DFT results

Au4IrY5 (P4/mmm, tetragonal), 193Ir Mössbauer spectrum; DFT-r2SCAN; Ir isomer shift δ (vs. Ir metal) 1.51 mm/s